Simulation summary

[r²SCAN, harmonic, at constant volume] Ti2SiC [P6_3/mmc, No. 194]: CV(298 K) from r2SCAN harmonic phonons = 76.8 J/(mol K)
[DFT-r2SCAN] ordered Ba0.5Sr0.5ZnOTe [P3m1, No. 156]: vibrational entropy S_vib at T = 50 K = 20.4 J/(mol K), vibrational entropy S_vib at T = 100 K = 55.6 J/(mol K), vibrational entropy S_vib at T = 200 K = 107.6 J/(mol K), vibrational entropy S_vib at T = 298 K = 143.2 J/(mol K), vibrational entropy S_vib at T = 600 K = 209.6 J/(mol K), vibrational entropy S_vib at T = 1000 K = 260.0 J/(mol K)
[DFT-r2SCAN] V6CrMn2 [C2/m, No. 12]: E_above_hull = 46 meV/atom, cohesive energy = 4.28 eV per atom, electronic DOS g(EF) = 0.93 per eV per atom, band-structure Sommerfeld coefficient γ_band = 19.71 mJ/(mol K²), ρ = 6.72 g/cm^3
[DFT-r2SCAN] Co3InN [Pm-3m]: vibrational entropy S_vib at T = 50 K = 6.5 J/(mol K), vibrational entropy S_vib at T = 100 K = 33.5 J/(mol K), vibrational entropy S_vib at T = 200 K = 87.0 J/(mol K), vibrational entropy S_vib at T = 298 K = 127.5 J/(mol K), vibrational entropy S_vib at T = 600 K = 207.5 J/(mol K), vibrational entropy S_vib at T = 1000 K = 269.5 J/(mol K)